With r2SCAN+rVV10, we obtain for Y4GeTe2Se (P2/m, no. 10) a mean Bader charge (Y) of 1.70 e, a mean Bader charge (Ge) of -2.23 e, a mean Bader charge (Te) of -1.46 e and a mean Bader charge (Se) of -1.64 e.
Calculations on Ba2PuO5(OH) (P1) with r2SCAN+U yield a mean Bader charge (Ba) of 1.64 e, a mean Bader charge (Pu) of 2.68 e, a mean Bader charge (O) of -1.09 e and a mean Bader charge (H) of 0.59 e.
Calculations on Bi6CrO12 (R-3) with r2SCAN yield a mean Bader charge (Bi) of 1.97 e, a mean Bader charge (Cr) of 2.25 e and a mean Bader charge (O) of -1.17 e.
Calculations on ZrIrGe2 (Immm, no. 71) with r2SCAN yield a mean Bader charge (Zr) of 1.65 e, a mean Bader charge (Ir) of -1.47 e and a mean Bader charge (Ge) of -0.09 e.
With r2SCAN, we obtain for BaMg11Ag (C2/m, no. 12) a mean Bader charge (Ba) of 1.01 e and a mean Bader charge (Ag) of -4.01 e.
Calculations on CsRb2SbCl6 (R3) with r2SCAN+rVV10 yield a mean Bader charge (Cs) of 0.87 e, a mean Bader charge (Rb) of 0.88 e, a mean Bader charge (Sb) of 1.72 e and a mean Bader charge (Cl) of -0.72 e.
Calculations on KAgPuS3 (Cmcm, no. 63) with r2SCAN+rVV10 yield a mean Bader charge (K) of 0.83 e, a mean Bader charge (Ag) of 0.28 e, a mean Bader charge (Pu) of 1.92 e and a mean Bader charge (S) of -1.01 e.
Calculations on Rb4LaNp3Se8 (R-3m, no. 166) with r2SCAN+rVV10 yield a mean Bader charge (Rb) of 0.79 e, a mean Bader charge (La) of 1.84 e, a mean Bader charge (Np) of 1.81 e and a mean Bader charge (Se) of -1.30 e.